PBE+D3(BJ) gives NbS2 [R-3m] a unit cell volume (hexagonal axes) of 170.1 Å³ and a number of atoms in the cell of 9. PBE+D3(BJ) predicts that ReVS4 [P-6m2] has a unit cell volume of 97.04 Å³ and a number of atoms in the cell of 6. RPBE predicts that KH [Fm-3m] has a unit cell volume (Z = 4) of 200.2 Å³. r2SCAN+rVV10 gives In7GeIrO8 [F-43m] a unit cell volume of 1040 Å³ and a number of formula units Z of 4. AM05 gives Al2RhRu [P4/mmm] a unit cell volume of 52.45 Å³ and a number of atoms in the cell of 4. rev-vdW-DF2 gives SnGeSe2 [Pmc21] a unit cell volume of 203.4 Å³ and a number of formula units Z of 2. PBE predicts that MgLiN [Pnma] has a unit cell volume of 127.1 Å³ and a number of formula units Z of 4. PET-MAD-S 1.6 (machine-learned potential) gives ZnPdMg [Amm2] a unit cell volume (Z = 4) of 184.0 Å³. MACE-MPA-0 (machine-learned potential) predicts that ZnCaO2 [I41/amd] has a unit cell volume (Z = 4) of 195.4 Å³. PBE gives AlScN2 [R3m] a unit cell volume (hexagonal axes, 12 atoms) of 151.8 Å³. SG4 gives Zn5CuPt2 [I4/mmm] a unit cell volume (Z = 2) of 216.8 Å³. r2SCAN+D4 predicts that CdHg2Zn2Se5 [I-4m2] has a unit cell volume of 524.1 Å³ and a number of formula units Z of 2.